When InGa₂Se₃ [Cm, No. 8] (gap: HSE06, wavelength: 589, thickness: 500) is calculated with an independent-particle absorption spectrum with spin-orbit coupling (r2SCAN, with HSE06's shift), the calculated optical absorption edge minus bandgap (with SOC) is 0.00 eV, the refractive index at 589 nm including spin-orbit coupling is 3.08 and the optical birefringence at λ = 589 nm with spin-orbit interaction is 0.308. We ran r2SCAN+rVV10 on CoMnS₂ [R3m, No. 160] and found that its max. atomic moment is 3.99 μB and its FM stabilisation energy against the most favourable competing order is -250.2 meV per magnetic atom. We ran r2SCAN+U on LiMn₂F₆ [P4₂nm, No. 102] and found that its mass density is 3.60 g/cm3 and its energy relative to competing phases is 18 meV atom⁻¹. We ran SCAN on CaAl2Si2-type BaMg₂As₂ [P3̄m1, No. 164] (remark: doubtful: it includes the strain energy of another functional's geometry) and found that its heat of formation is -1.11 eV/atom. We ran GGA-PBEsol on HfCo₂Si₂ [I4/mmm, No. 139] (remark: without LO-TO splitting) and found that its maximum zone-center phonon frequency (no LO-TO splitting) is 536 1/cm. We ran WC on Ti₂AlN MAX phase (external pressure of 10 GPa) and found that its near-Fermi-level density of states (DOS, window half-width ≈ 0.2 eV) is 0.437 states/eV per atom. When BeZnS₂ [P3m1, No. 156] (ε_[0001] = -2%, uniaxial) is calculated with rSCAN, the V/N is 16.8 Å³/atom. When orthorhombic CaVO3 [Pnma] is calculated with r2SCAN+U+rVV10, the V/N is 10.7 Å³/atom.